Computed values

At the r²SCAN level, Ca3C3Se [P1] shows an isochoric specific heat at 298 K of 0.587 J/(g K).

According to r²SCAN, CuCrZrS$_4$ [Cm] has an isochoric specific heat at 298 K of 0.470 J/(g K).

At the r²SCAN level, SrZr$_4$(AsO$_4$)$_6$ [R$\bar{3}$] shows an isochoric specific heat at 298 K of 0.494 J/(g K).

According to r2SCAN+rVV10, HfP2S8 [P-4n2] has an isochoric specific heat at 298 K of 0.466 J/(g K).

At the r2SCAN+U level, Sr$_3$MnTiO$_7$ [I4mm] shows an isochoric specific heat at 298 K of 0.507 J/(g K).

At the r2SCAN+rVV10 level, CdAlBiTe [R3m] shows an isochoric specific heat at 298 K of 0.199 J/(g K).

According to r²SCAN, BaSr$_2$O$_3$ [P$\bar{3}$m1] has an isochoric specific heat at 298 K of 0.379 J/(g K).